We ran DFT (PBEsol) on ZnCa2N [Cmcm, #63] and found that its cell volume V (Z = 4) is 316.0 Å³.
When AlGeSiO6 [P2] is calculated with DFT-LDA, the conventional cell volume (9 atoms) is 142.1 Å³.
When SiGeO4 [Cmmm, #65] is calculated with revPBE, the volume of the conventional unit cell is 109.5 Å³ and the number of formula units Z is 2.
When Zn2MnMg3O6 [P3m1, #156] is calculated with MACE-MPA-0 (machine-learned potential) (remark: not the ground state), the cell volume V (12 atoms) is 150.2 Å³.
We ran optB86b-vdW on FeCo [Pm-3m, #221] (remark: doubtful) and found that its unit cell volume (2 atoms) is 20.52 Å³.
When SrAuGa6 [P4/mmm] is calculated with r2SCAN meta-GGA, the unit-cell volume (8 atoms) is 161.1 Å³ and the volume per atom is 20.14 Å³.
We ran r2SCAN meta-GGA on Ni4InSb [Cmcm] and found that its volume of the conventional unit cell (Z = 4) is 337.2 Å³.
We ran MACE-MPA-0 (machine-learned potential) on Pd2CaSi2 [I4/mmm, #139] and found that its unit cell volume is 177.1 Å³ and its number of formula units Z is 2.
We ran MS2 on Pd2Si [P-62m] and found that its unit-cell volume (9 atoms) is 125.0 Å³ and its volume per atom is 13.89 Å³.
We ran MACE-MPA-0 (machine-learned potential) on Nb2HfC [Cmmm, #65] and found that its cell volume V (8 atoms) is 131.1 Å³ and its volume per atom is 16.39 Å³.
When Rb2AsOF5 [I4mm, #107] is calculated with r2SCAN meta-GGA, the unit cell volume (18 atoms) is 311.5 Å³ and the volume per atom is 17.31 Å³.
When SnCuPd2 [P4/mmm, #123] is calculated with vdW-DF3-opt1, the unit cell volume (Z = 1) is 61.08 Å³.
When Mn2CuS4 [Fd-3m, #227] is calculated with r2SCAN meta-GGA, the volume of the unit cell (Z = 8) is 968.8 Å³.
We ran HSE06 hybrid DFT on K3NaN4Cl2 [Cm] and found that its unit cell volume is 450.2 Å³ and its number of formula units Z is 2.
When ZnPdCoSc [F-43m, #216] is calculated with r2SCAN meta-GGA, the volume of the unit cell is 236.2 Å³ and the number of atoms in the cell is 16.
When MoHf4As3 [I4/mcm, #140] is calculated with r2SCAN meta-GGA, the conventional cell volume is 563.8 Å³, the number of formula units Z is 4 and the volume per atom is 17.62 Å³.
We ran TM on IrRh [R-3m] and found that its conventional cell volume (hexagonal axes) is 83.35 Å³ and its number of formula units Z is 3.
We ran r2SCAN+U on Mn3Ta2O8 [C2/c] and found that its unit cell volume is 620.4 Å³, its number of formula units Z is 4 and its volume per atom is 11.93 Å³.
We ran r2SCAN+rVV10 on InTlCl2 [P213, #198] and found that its cell volume V is 1848 Å³, its number of formula units Z is 16 and its volume per atom is 28.87 Å³.
When GaB3N3As [Pmm2, #25] is calculated with PBE+D3(BJ), the unit cell volume is 97.13 Å³ and the number of atoms in the cell is 8.
We ran PET-OMat-S (machine-learned potential) on AcRuCoO6 [P312] and found that its volume of the unit cell (9 atoms) is 120.5 Å³.
When Rh3Pu [Pm-3m, #221] is calculated with rVV10, the cell volume is 65.92 Å³, the number of atoms in the cell is 4 and the volume per atom is 16.48 Å³.
When Al9NiRu2Ti4 [P4mm, #99] is calculated with HSE06 hybrid DFT, the unit cell volume is 235.2 Å³ and the number of atoms in the cell is 16.
We ran HSE06 hybrid DFT on neptunium(III) chloride [P63/m, #176] and found that its volume of the unit cell (Z = 2) is 207.1 Å³.